Simulation summary

Compound; Symmetry; Theory; Result
NbAu; P4/nmm; DFT-r2SCAN; unit-cell volume (4 atoms) 71.08 Å³
Nb₉TaZr; No. 8; DFT-PBEsol; unit-cell volume (Z = 2) 391.9 Å³
La₆O₂Zr₃; No. 139; DFT-PBEsol; unit-cell volume (Z = 2) 589.3 Å³
FeGa₄Rh₅; No. 123; DFT-r2SCAN; "unit-cell volume (10 atoms) 134.8 Å³; volume per atom 13.48 Å³"
SSiU; No. 129; DFT-r2SCAN; unit-cell volume (Z = 2) 121.7 Å³
hexagonal GeO₂; -; DFT-r2SCAN; "unit-cell volume 122.3 Å³; number of atoms in the cell 9"
Sc2Au3Cu; P4mm; MACE-MPA-0 (machine-learned potential); "unit-cell volume (Z = 1) 108.0 Å³; volume per atom 17.99 Å³"
AgGa₆La; No. 123; DFT-r2SCAN; "unit-cell volume (8 atoms) 158.1 Å³; volume per atom 19.76 Å³"
GeSiV; No. 22; DFT-r2SCAN; unit-cell volume (Z = 8) 323.8 Å³
LaRh2Si2C; I4/mmm; MACE-MPA-0 (machine-learned potential); "unit-cell volume 197.2 Å³; number of atoms in the cell 12; volume per atom 16.44 Å³"
Zr3RuN; Cmcm; DFT-r2SCAN; unit-cell volume (20 atoms) 335.8 Å³
CuIrNi; No. 107; DFT (LDA); "unit-cell volume (6 atoms) 70.52 Å³; volume per atom 11.75 Å³"
B₂ILiN₂; No. 44; rev-vdW-DF2; "unit-cell volume (Z = 4) 438.7 Å³; volume per atom 18.28 Å³"
DyPt2B; P6222; DFT-PBE; "unit-cell volume 197.6 Å³; number of formula units Z 3"
Cd₂F₅K; No. 71; SevenNet-0 (machine-learned potential); "unit-cell volume 248.9 Å³; number of atoms in the cell 16"
Nb5Cu3; P4/mmm; DFT-PBEsol; "unit-cell volume 122.3 Å³; number of atoms in the cell 8"
Bi₂ClLaO₄; No. 123; DFT-PBE; "unit-cell volume 147.2 Å³; number of atoms in the cell 8"
CsCl-type RbI; Pm-3m; DFT-PBEsol; "unit-cell volume 82.65 Å³; number of formula units Z 1"
C₆Si₅Ti; No. 156; DFT-PBEsol; "unit-cell volume 128.9 Å³; number of atoms in the cell 12; volume per atom 10.74 Å³"
AsNbOY; No. 129; DFT-r2SCAN; "unit-cell volume 141.3 Å³; number of formula units Z 2"
BBe₄PS₄; No. 160; DFT-r2SCAN; "unit-cell volume (hexagonal axes) 415.2 Å³; number of atoms in the cell 30"
Rh₄SbSc₃Te₃Zr; No. 111; r2SCAN+rVV10; "unit-cell volume 246.1 Å³; number of atoms in the cell 12"
CMo₂N₂Nb₂; No. 44; vdW-DF2; unit-cell volume (Z = 2) 173.5 Å³
InLiTiZr; No. 99; MACE-MPA-0 (machine-learned potential); unit-cell volume (4 atoms) 74.98 Å³